Computed values

Within r2SCAN+rVV10, CdZn2Se3 [Cc] is found to have a mean on site force constant (Cd) of 95 N/m, a mean on site force constant (Zn) of 99 N/m and a mean on site force constant (Se) of 135 N/m.
Tl2MnF8 [P-1] was studied in r2SCAN+U, where its calculated band gap equals 0.0 eV.